Calculated properties

formula & space group & functional & remark & result \\
\hline
Ba16PrSc7Mo8O48 & Fmmm & r2SCAN+U & 4f moments left out; the magnetic order is undecided & net magnetic moment 4.0 μB/formula unit \\
Sc4PSe3 & Cmmm & GGA-PBEsol & - & net moment 0.00 μB/formula unit \\
AgMnF4 & P-1 & r2SCAN+U & - & total spin moment per formula unit 0.00 μB \\
Mn3FeZn2Al2 & Fmmm & GGA-PBEsol & another spin order may be lower & net moment per formula unit 9.60 μB \\
NaV2O4 & C2/c & vdW-DF-cx & - & magnetic moment per formula unit 0.00 μB \\
Co8Ru & I4/mmm & GGA-PBEsol & doubtful: two programs disagree under PBEsol; another spin order may be lower & net magnetic moment 12.62 μB/formula unit \\
1T-VTe2 & P-3m1 & DFT-LDA & - & magnetic moment 0.45 μB/formula unit \\
ScZr4N5 & I4/m & r2SCAN meta-GGA & - & net magnetic moment 0.00 μB per formula unit \\
SrInRuO5 & C2/c & r2SCAN meta-GGA & - & total spin moment 0.00 μB per formula unit \\
trirutile-type Li2MoF6 & P42/mnm & r2SCAN+U & - & net moment per formula unit 2.00 μB \\
Ta2NbN & C222_1 & r2SCAN meta-GGA & - & total spin moment 0.00 μB per formula unit \\
PdNb7S16 & Pmma & r2SCAN+rVV10 & the magnetic order is undecided & net moment per formula unit 0.00 μB \\
Fe4RhPt & P2/m & GGA-PBEsol & another spin order may be lower & magnetic moment per formula unit 12.61 μB \\
CaNd5P2S4 & C2/m & r2SCAN meta-GGA & 4f moments left out & magnetic moment 0.00 μB/formula unit \\
Sr2NiRh & Amm2 & r2SCAN meta-GGA & - & total spin moment 0.00 μB per formula unit \\
PuIn3 & Pm-3m & r2SCAN meta-GGA & - & net magnetic moment 0.00 μB per formula unit \\
Li3BiS3 & R-3 & r2SCAN meta-GGA & - & total magnetic moment per formula unit 0.00 μB \\
MnFeIn & Pnma & N12 & another spin order may be lower & total magnetization 5.24 μB per formula unit \\
TlLuMo2O8 & P-3m1 & r2SCAN meta-GGA & - & magnetic moment 0.00 μB per formula unit \\
ZrNi3B & Pm-3m & GGA-PBE & - & M_tot per f.u. 0.00 μB \\
La17Sc6SbO36 & P1 & HSE06 hybrid DFT & - & net moment 0.00 μB/formula unit \\
Zr3Al2O & P4/mbm & r2SCAN meta-GGA & - & total magnetic moment 0.00 μB/formula unit \\
PdTa2S6 & C2/m & rev-vdW-DF2 & - & magnetic moment 0.00 μB/formula unit \\
Y2Sc2ZrP3 & Cmcm & r2SCAN+rVV10 & - & total spin moment 0.00 μB per formula unit \\
MnCuGa & P-6m2 & r2SCAN meta-GGA & another spin order may be lower & net magnetic moment 3.51 μB/formula unit \\
KAg2PSe4 & I-42m & r2SCAN+rVV10 & - & magnetic moment 0.00 μB/formula unit \\
LaScSe3 & Pnma & r2SCAN meta-GGA & - & magnetic moment per formula unit 0.00 μB \\
BaCo6As2 & P4/mmm & r2SCAN meta-GGA & another spin order may be lower & magnetic moment 9.75 μB/formula unit \\
Mg2Cd5FeSn4O16 & P1 & r2SCAN+U & the magnetic order is undecided & total spin moment 0.00 μB per formula unit \\
BaPbUCoO6 & P4/nmm & GGA-PBEsol & doubtful; another spin order may be lower & total spin moment 2.92 μB/formula unit \\
Ti6Co5Ir & Immm & GGA-PBEsol & - & net moment 4.80 μB/formula unit \\
Cs2SrSiO4 & P2_1/m & r2SCAN meta-GGA & - & total spin moment per formula unit 0.00 μB \\